DFT results

crystal & space group & method & result \\
\hline
TiAl$_{2}$O$_{5}$ & C2/m, #12 & DFT-r2SCAN & volume 10 Å³/atom \\
Ni$_{6}$VTiSc$_{4}$ & C2/m, #12 & DFT-r2SCAN & lowest optical phonon at the zone centre (negative if imaginary) 38.32 cm⁻¹ \\
Cd$_{2}$Ag$_{3}$Sr & P6/mmm, #191 & DFT-r2SCAN & field gradient Vzz (Cd) -6.29 ×10²¹ V/m²; field gradient's asymmetry (Cd) 0.00 \\
PtAgCl$_{2}$F$_{4}$ & C2/m, #12 & DFT-HSE06 & calculated least direct gap 0.67 eV \\